Computed values

K4LiPu3O8 (No. 12) by r²SCAN+U → spin polarisation of current 100 %